Compound, Space group, Case, Theory, Remark, Result
YNiBC, P4/nmm, -, r²SCAN + spin-orbit coupling, "The undoped crystal's own electrons and holes change the coefficient by 10 μV/K or more up to 10²¹ per cm³ at 300 K, up to 10²¹ at 600 K and up to 10²¹ at 900 K, and the second set's often at heavier doping and lower temperature too. Those values, of which some even have their sign reversed, hang on the overlap, and on giving electrons and holes the same relaxation time. r2SCAN can close a real gap. HSE06 gives these bands no gap", intrinsic thermopower at 300 K with a scattering rate proportional to the density of states 10 μV/K; intrinsic thermopower at 600 K with a scattering rate proportional to the density of states 20 μV/K; intrinsic thermopower at 900 K with a scattering rate proportional to the density of states 21 μV/K
Nb5Ru6Ga, C2/m, -, r²SCAN, -, average QTAIM charge of Nb 1.17 e; average QTAIM charge of Ru -1.03 e; average QTAIM charge of Ga 0.31 e
Ba2MoO3F4, Cc, -, r²SCAN, -, highest longitudinal-optic (LO) polar mode frequency 952 1/cm
RbAlSbH, R3m, "neutral H vacancy, 32-atom cell", DSH, -, theoretical largest energy gap near the Fermi level 1.142 eV; theoretical occupied-unoccupied gap 1.142 eV; total spin moment ms of the cell 1 μ_B; maximum local spin moment 0.205 μ_B